DFT results

compound & symmetry & method & result \\
\hline
Hg$_{2}$Li$_{2}$GeSe$_{5}$ & C2 & r2SCAN with spin-orbit coupling & energy separation between the valence-band maximum and the split-off band in r2SCAN 0.303 eV; VBM spin splitting (r2SCAN) 22 meV; r2SCAN-calculated Rashba SOC parameter α of the VB edge 0.34 eV Å; single-axis spin fraction at the valence band edge in r²SCAN 58 %; overall proportion of VBM spin polarization along one axis from r2SCAN 52 % \\
ZnLi$_{2}$GeSe$_{4}$ & I$\bar{4}$ & r2SCAN with spin-orbit coupling & energy separation between the valence-band maximum and the split-off band in r2SCAN 0.383 eV; VBM spin splitting (r2SCAN) 3 meV; r2SCAN-calculated Rashba SOC parameter α of the VB edge 0.14 eV Å; single-axis spin fraction at the valence band edge in r²SCAN 50 %; overall proportion of VBM spin polarization along one axis from r2SCAN 50 % \\
HfS2 & Fd-3m & r2SCAN with spin-orbit coupling & energy separation between the valence-band maximum and the split-off band in r2SCAN 0.169 eV; VBM spin splitting (r2SCAN) 0.000 meV; r2SCAN-calculated Rashba SOC parameter α of the VB edge 0.00 eV Å; CBM spin splitting (r2SCAN) 0.000 meV; CBM Rashba splitting parameter calculated with r²SCAN 0.00 eV Å \\